Ti6AlN7 in C2/m, No. 12 was studied in GFN1-xTB (tight binding), where its cell volume V (Z = 2) equals 241.2 Å³ and its volume per atom equals 8.615 Å³.
Within r²SCAN+rVV10, CsGeH3 in R3m, No. 160 is found to have a cell volume (hexagonal axes) of 285.5 Å³ and a number of atoms in the cell of 15.
YGa2AlN4 in P3m1, No. 156 was studied in DFT (PBEsol), where its conventional cell volume equals 100.9 Å³ and its number of atoms in the cell equals 8.
Within DFT (r2SCAN), HgZnSeS in R3m, No. 160 is found to have a conventional cell volume (hexagonal axes) of 291.4 Å³ and a number of formula units Z of 3.
Within DFT (r2SCAN), Fe6Ir2RhAu3 in C2/m, No. 12 is found to have a unit cell volume of 339.2 Å³ and a number of formula units Z of 2.
Within DFT (PBEsol), Pb2CdSn3Se6 in C2/m, No. 12 is found to have a cell volume V of 635.6 Å³ and a number of formula units Z of 2.
TiAuIn in Cmcm, No. 63 was studied in hybrid DFT (HSE06), where its volume of the unit cell (Z = 4) equals 220.9 Å³.
Na2SeCl2Br4 in I4/m, No. 87 was studied in DFT (r2SCAN), where its cell volume (18 atoms) equals 507.1 Å³.
Y3BiO4Se2 in Amm2, No. 38 was studied in MACE-MPA-0 (machine-learned potential), where its unit cell volume (Z = 2) equals 365.1 Å³.
Heusler ScPd2In was studied in DFT (r2SCAN), where its unit cell volume (16 atoms) equals 278.6 Å³.
rock-salt ScSe in Fm-3m, No. 225 was studied in DFT (PBEsol), where its conventional cell volume (8 atoms) equals 157.1 Å³.
Within r²SCAN+D3(BJ), TaSnPt2Se8 in Pm, No. 6 is found to have a volume of the unit cell (Z = 1) of 280.5 Å³.
Si2GeP4 in P2_1/m, No. 11 was studied in MACE-MPA-0 (machine-learned potential), where its unit cell volume (14 atoms) equals 306.8 Å³.
Within SevenNet-l3i5 (machine-learned potential), PdPt3Sn8 in Pm-3m is found to have a cell volume of 282.3 Å³ and a number of atoms in the cell of 12.
Within DFT (r2SCAN), Sr2GeO4 in P21/c is found to have a volume of the conventional unit cell (Z = 4) of 419.4 Å³ and a volume per atom of 14.98 Å³.
Fe4Co4SiGe3 in Cc, No. 9 was studied in DFT (PBEsol), where its conventional cell volume equals 538.8 Å³, its number of formula units Z equals 4 and its volume per atom equals 11.22 Å³.
Within DFT (r2SCAN), wurtzstannite Cu2MnGeS4 is found to have a unit cell volume (Z = 2) of 304.2 Å³.
Bi2Te3 in C2/m, No. 12 was studied in r²SCAN+rVV10, where its conventional cell volume (20 atoms) equals 693.0 Å³.
BaPdGe3 in I4mm, No. 107 was studied in DFT (PBE), where its unit cell volume equals 222.6 Å³ and its number of formula units Z equals 2.
Within SevenNet-0 (machine-learned potential), Ti5C2N3 in Immm, No. 71 is found to have a cell volume (20 atoms) of 196.5 Å³ and a volume per atom of 9.823 Å³.
TaCoGe in Pnma, No. 62 was studied in DFT (PBE), where its cell volume (12 atoms) equals 169.4 Å³ and its volume per atom equals 14.12 Å³.
Cu3Ag in P2_1/m, No. 11 was studied in DFT (r2SCAN), where its unit-cell volume equals 103.8 Å³, its number of atoms in the cell equals 8 and its volume per atom equals 12.97 Å³.
Within DFT (r2SCAN), Y4Mg3Tl in R-3m, No. 166 is found to have a unit cell volume (hexagonal axes, Z = 3) of 655.9 Å³.
Zr3TiCo8 in R3m was studied in DFT (r2SCAN), where its unit cell volume (hexagonal axes) equals 490.0 Å³ and its number of formula units Z equals 3.
Within DFT (r2SCAN), YIr3 in Pbcm, No. 57 is found to have a cell volume V (48 atoms) of 840.0 Å³.
fcc Ir in Fm-3m was studied in DFT (PBEsol), where its cell volume V equals 56.16 Å³ and its number of atoms in the cell equals 4.
Within DFT (PBEsol), Lu2Sn2O7 in C2/m, No. 12 is found to have a volume of the conventional unit cell (Z = 2) of 339.7 Å³.
KCr3S5 in P21/m was studied in DFT (r2SCAN), where its unit cell volume equals 347.9 Å³ and its number of atoms in the cell equals 18.
Within MACE-MPA-0 (machine-learned potential), RhAl2 in Fm-3m is found to have a cell volume (12 atoms) of 202.2 Å³.
Within DFT (r2SCAN), LuAl in Pm-3m, No. 221 is found to have a cell volume V of 42.82 Å³, a number of formula units Z of 1 and a volume per atom of 21.41 Å³.
CoNiSi4 in P4/mmm, No. 123 was studied in DFT (PBEsol), where its cell volume V (Z = 1) equals 75.84 Å³.
InGa2AlN2As2 in Cm, No. 8 was studied in SevenNet-0 (machine-learned potential) (remark: doubtful: it relaxed to a cell whose proportions differ from the given one's by over 8%), where its unit cell volume equals 287.2 Å³, its number of formula units Z equals 2 and its volume per atom equals 17.95 Å³.